Simulation summary

1. film of magnesium fluoride (100) (P42/mnm) on molybdenum (110) (Im-3m): r2SCAN+rVV10 (remark: this method missed its lab check) out-of-plane static dielectric constant of the film material (bulk value) 5.29, bulk ε_∞ of the film material along the surface normal 1.96